DFT results

- Pd₄BiSb (space group C2/m): r²SCAN Pd 4d orbital occupancy per atom 9.4, centre of gravity of the occupied Pd 4d states with respect to the Fermi energy -2.81 eV, Bi 6s orbital occupancy per atom 1.8, centre of gravity of the occupied Bi 6s states with respect to the Fermi energy -11.09 eV, Bi 6p orbital occupancy per atom 3.1, centre of gravity of the occupied Bi 6p states with respect to the Fermi energy -3.90 eV
- Sc₃Au₄Ge₂Si₂ (space group Immm): r²SCAN Ge 4p orbital occupancy per atom 3.3, centre of gravity of the occupied Ge 4p states with respect to the Fermi energy -3.64 eV, Si 3p orbital occupancy per atom 3.4, centre of gravity of the occupied Si 3p states with respect to the Fermi energy -4.30 eV